First-principles data

Within DFT-r2SCAN, O9W2Y2 (No. 2) is found to have a unit cell volume of 319.8 Å³ and a number of atoms in the cell of 26.
ordered BaZr0.5Ti0.5O3 (No. 99) was studied in DFT-PBE, where its unit cell volume (10 atoms) equals 142.1 Å³.
Within r2SCAN+rVV10, TaI3F6 (P1) is found to have a unit cell volume (Z = 1) of 239.8 Å³.
Within r2SCAN+D4, As2Ge3Te3 (No. 160) is found to have a unit cell volume (hexagonal axes, Z = 3) of 628.3 Å³.
Co4MnPr (No. 194) was studied in DFT-r2SCAN, where its unit cell volume (Z = 2) equals 179.6 Å³.
orthorhombic RuScSi was studied in DFT-r2SCAN, where its unit cell volume (12 atoms) equals 191.4 Å³ and its volume per atom equals 15.95 Å³.
Ni2Te (No. 164) was studied in r2SCAN+rVV10, where its unit cell volume equals 101.8 Å³, its number of formula units Z equals 2 and its volume per atom equals 16.96 Å³.
Within r2SCAN+U, CrEuO8P2 (No. 15) is found to have a unit cell volume (Z = 4) of 573.1 Å³.